First-principles data

DFT (LDA) gives B2 cobalt aluminide a volume of the unit cell (2 atoms) of 21.92 Å³. DFT-PBEsol predicts that Cu2Sc2STe3 (space group C2) has a volume of the unit cell of 355.7 Å³ and a number of atoms in the cell of 16. DFT-r2SCAN predicts that Ag1 Au1 Br2 Cu1 I2 (space group Aem2) has a volume of the unit cell of 857.9 Å³, a number of formula units Z of 4 and a volume per atom of 30.64 Å³. DFT-r2SCAN predicts that BiCu3Co4O12 (space group Im-3) has a volume of the unit cell (Z = 2) of 361.6 Å³. DFT-PBEsol gives S5 Ta2 (space group Cmmm) a volume of the unit cell (14 atoms) of 333.6 Å³. rev-vdW-DF2 gives Bi2 O3 Pb3 (space group P21/m) a volume of the unit cell of 406.2 Å³ and a number of formula units Z of 2. r2SCAN+rVV10 gives B3AsO6 (space group P213) a volume of the unit cell of 670.0 Å³ and a number of atoms in the cell of 40. SevenNet-l3i5 (machine-learned potential) predicts that Ge6 Hf2 Ni7 Zr2 (space group Fmmm) has a volume of the unit cell (Z = 4) of 968.7 Å³ and a volume per atom of 14.25 Å³. r2SCAN+SOC gives La2 Ni3 Sn1 (space group P-6m2) a volume of the unit cell of 130.5 Å³ and a number of formula units Z of 1. DFT-r2SCAN gives As1 P1 Pt1 (space group P21/c) a volume of the unit cell of 208.1 Å³, a number of atoms in the cell of 12 and a volume per atom of 17.34 Å³. r2SCAN+rVV10 gives Ce1 Pd1 Rb1 Te3 (space group P21/m) a volume of the unit cell of 420.0 Å³ and a number of formula units Z of 2. DFT-r2SCAN gives MoZn7 (space group Fm-3m) a volume of the unit cell of 457.0 Å³ and a number of atoms in the cell of 32. DFT-HSE06 gives Ag2 In1 S4 Sc1 (space group I-4) a volume of the unit cell of 394.4 Å³ and a number of atoms in the cell of 16. DFT-r2SCAN gives C3 Mn4 V5 (space group I4/mmm) a volume of the unit cell of 268.6 Å³, a number of atoms in the cell of 24 and a volume per atom of 11.19 Å³. DFT-PBEsol predicts that Se2 Sn3 Te1 (space group P-3m1) has a volume of the unit cell (6 atoms) of 167.0 Å³. DFT-PBE predicts that Al2 Co2 Ti1 W1 (space group Imm2) has a volume of the unit cell (12 atoms) of 160.1 Å³. MACE-MPA-0 (machine-learned potential) gives Co5 Ir2 Ni1 (space group C2/m) a volume of the unit cell (Z = 2) of 192.9 Å³. r2SCAN+U predicts that La3 Li1 Mn1 O8 Sr1 (space group Amm2) has a volume of the unit cell of 365.7 Å³ and a number of formula units Z of 2. DFT-PBEsol predicts that Co6 P4 Zn1 (space group P-6m2) has a volume of the unit cell (Z = 1) of 119.8 Å³ and a volume per atom of 10.89 Å³. PET-OMAD-S (machine-learned potential) gives Al1 Au3 In1 (space group P21/m) a volume of the unit cell (Z = 2) of 186.7 Å³. MACE-MPA-0 (machine-learned potential) gives YCoC2 (space group Amm2) a volume of the unit cell (8 atoms) of 97.30 Å³ and a volume per atom of 12.16 Å³. DFT-r2SCAN predicts that Cu4O (space group C2/m) has a volume of the unit cell (160 atoms) of 1949 Å³. DFT-PBE predicts that Ga3 In1 N4 (space group P3m1) has a volume of the unit cell (8 atoms) of 104.5 Å³ and a volume per atom of 13.06 Å³. DFT-PBEsol gives Sr2NF (strontium nitride fluoride) (space group Fd-3m) a volume of the unit cell (Z = 16) of 1185 Å³ and a volume per atom of 18.52 Å³.